DFT results

Calculations on the hexagonal Na3P (0001)/orthorhombic SrCO3 (100) interface with r2SCAN+rVV10 with HSE06 band edges yield a VBM of the film relative to the substrate of 3.36 eV and a CBM of the film relative to the substrate of -1.88 eV.

With r2SCAN+rVV10 with HSE06 band edges, we obtain for Pm-3m KMgF3(110) on I4/mmm Bi2O2Te(103) a VBM of the film relative to the substrate of -5.56 eV.